Simulation summary

MACE-MPA-0 (machine-learned potential) predicts that CoGe6NiRu (#156) has a volume of the conventional unit cell (9 atoms) of 144.6 Å³.
GGA-PBEsol predicts that HfO4Sn (#13) has a volume of the conventional unit cell of 166.6 Å³ and a number of formula units Z of 2.
GGA-PBEsol predicts that GeSbTi (#129) has a volume of the conventional unit cell (6 atoms) of 110.0 Å³.
GGA-PBEsol predicts that ScAl4As5 (I-4) has a volume of the conventional unit cell of 476.4 Å³ and a number of atoms in the cell of 20.